SnAl₃Ga₂Ba₅ (space group P6̄m2) / r²SCAN / bulk resistivity times mean free path along the axis where the product is largest: 85.7 ×10⁻¹⁶ Ω m²
Ga₃MgLa₄ (space group P4/mmm) / r²SCAN / La-site Vzz: 2.94 ×10²¹ V/m² / EFG asymmetry parameter η at the La site: 0.79 / magnitude of the La quadrupole coupling constant: 14.6 MHz / position of the highest-frequency peak in the lanthanum NQR spectrum: 2.93 MHz / Mg-site Vzz: 0.15 ×10²¹ V/m² / EFG asymmetry parameter η at the Mg site: 0.00
TaHf₃C₂N₂ (space group Cmmm) / r²SCAN / density of states within about 0.2 eV of the Fermi energy: 0.267 states/eV per atom
rhombohedral Sb₂Te₃ (0001) deposited on tetragonal RbN₃ (100) / r2SCAN+rVV10 / ideal work of separation (W_sep): 0.219 J/m2 / minimum distance across the interface d_min: 3.41 Å / interface dipole potential step ΔV: 0.292 eV
LaSc3Te6 (space group C2) / HSE06 / theoretical band gap: 0.96 eV
V₃O₂F₆ (space group P1̄) / r2SCAN+U / elastic constant C24: 3.5 GPa / elastic constant C25: 0.2 GPa / elastic constant C26: -3.6 GPa / elastic constant C34: 10.8 GPa / elastic constant C35: 4.5 GPa / elastic constant C36: -3.9 GPa
CrMgO₃ (space group Pnma) / r2SCAN+U / hole mass along the b-axis: 2.5 m_e / a-axis hole effective mass: 3.9 m_e / hole effective mass along [001]: 3.9 m_e
VTi₂Sr₃N₆ (space group Pmmn) / PBEsol / largest atomic magnetic moment: 0.28 μB / μ_0M_s: 0.00 T / abs((N_↑ − N_↓)/(N_↑ + N_↓)) at EF: 0.00 % / magnetic energy difference ΔE = E_other − EFM (lowest-energy other order): -6 meV per magnetic atom
PtRh₂ (space group Pnma) / r²SCAN / Im ε_inter at ħω = 0.5 eV: 102 / Im ε_inter at ħω = 0.75 eV: 69 / Im ε_inter at ħω = 1 eV: 57 / Im ε_inter at ħω = 1.25 eV: 46 / Im ε_inter at ħω = 1.5 eV: 41 / Im ε_inter at ħω = 2 eV: 26
VTi₂Cl₆ (space group C2/m) / HSE06 / theoretical smallest direct band-gap energy Eg,dir: 2.78 eV
ScMg2Zn3 (space group P-3m1) / r²SCAN / unscreened free-electron (Drude) plasma energy: 4.80 eV / lowest unscreened intraband plasma energy over electric-field directions: 4.27 eV / lowest plasmon energy: 12.75 eV / −Re(ε)/Im(ε) at a wavelength of 633 nm: 0.46 / solar absorptivity of the opaque material: 32 % / daylight transmission at 10 nm thickness: 26 %
Al₂Te₅ (space group Cmc2₁) / r2SCAN+rVV10 and r2SCAN / elastic constant C44: 9.1 GPa / elastic constant C55: 6.7 GPa / elastic constant C66: 17.1 GPa
RuSc₆As₂ (space group P6̄2m) / r²SCAN / scandium 3d occupation number per atom: 1.8 / scandium 3d band centre (filled states only, Fermi level at zero): -1.86 eV / ruthenium 4d occupation number per atom: 7.5 / ruthenium 4d band centre (filled states only, Fermi level at zero): -2.55 eV / arsenic 4s occupation number per atom: 1.6 / arsenic 4s band centre (filled states only, Fermi level at zero): -11.57 eV
In₂Ca₅As₆ (space group Pbam) / r2SCAN+rVV10 / E_form: -1.12 eV per atom
B2 ZnTm / HSE06 / E_form: -0.36 eV per atom
InMoO₄ (space group I4₁md) / PET-OMat-S (machine-learned potential) / elastic tensor component C44: 73.31 GPa / highest zone-center phonon frequency of the computed cell: 760.2 cm⁻¹ / Poisson's ratio (Voigt–Reuss–Hill average): 0.327 / longitudinal sound velocity vl (polycrystalline): 6.601 km s⁻¹ / vt (polycrystal): 3.344 km s⁻¹ / ΘD (elastic): 481.3 K
PbSe₃ (space group P2₁/m) / r2SCAN+rVV10 / G-modulus: 11 GPa / tensile modulus: 29 GPa
Th₂N₂Te (space group I4/mmm), electrons in the conduction band / r2SCAN with spin–orbit coupling / thermoelectric power at 600 K and a carrier density of 1e+18 cm⁻³: -778 μV K⁻¹ / thermoelectric power at 600 K and a carrier density of 1e+19 cm⁻³: -580 μV K⁻¹ / thermoelectric power at 600 K and a carrier density of 1e+20 cm⁻³: -382 μV K⁻¹ / thermoelectric power at 600 K and a carrier density of 1e+21 cm⁻³: -190 μV K⁻¹
Bi₄Pd₄Zr₃ (space group I4̄2m) / r²SCAN / electron–LO-phonon coupling constant αe: 0.084 / electron polaron binding energy Ep: 2.0 meV / polaron effective mass m*p (electron): 0.28 m_e / hole Fröhlich parameter αh: 0.131 / h⁺ polaron binding energy: 3.1 meV / hole-polaron mass m_pol: 0.61 m_e
Al2Ru (space group P4/mmm) / HSE06 (remark: doubtful: it includes the strain energy of another functional's geometry) / E_form: -0.73 eV per atom
Ru₇Np₄Ge₆ (space group Im3̄m) / r²SCAN / E_form: -0.59 eV per atom
LaSrCsBr₆ (space group P3̄1c) / r2SCAN+rVV10 / E_form: -2.23 eV per atom
RuY₂LiO₆ (space group C2/m), at 10 GPa / r²SCAN / magnetization M: 0.30 Bohr magnetons per atom
AuNiLa₂ (space group Pmc2₁) / r²SCAN / unscreened free-electron (Drude) plasma energy: 3.07 eV / lowest unscreened intraband plasma energy over electric-field directions: 2.94 eV / lowest plasmon energy: 11.38 eV / −Re(ε)/Im(ε) at a wavelength of 633 nm: 0.34 / solar absorptivity of the opaque material: 40 % / daylight transmission at 10 nm thickness: 28 %